S2O6I2F2 (P212121) by r2SCAN+rVV10 => effective mass of electrons 6.70 m0
AlBa3N3 (P21/c) by DFT (r2SCAN) => effective mass of electrons 1.70 m0
Pa2CaBa3O9 (P-3m1) by DFT (r2SCAN) => effective mass of electrons 13.00 m0
HoNbO4 (C2/c) by DFT (r2SCAN) => effective mass of electrons 1.90 m0
Rb3GeSe3 (C2/m) by r2SCAN+rVV10 => effective mass of electrons 0.67 m0
Cd2RbCsP2 (P-3m1) by DFT (PBEsol) => effective mass of electrons 0.04 m0
Cd2BaO3 (Pmmn) by DFT (r2SCAN) => effective mass of electrons 0.29 m0
CrSCl (R3m) by r2SCAN+rVV10 => effective mass of electrons 1.10 m0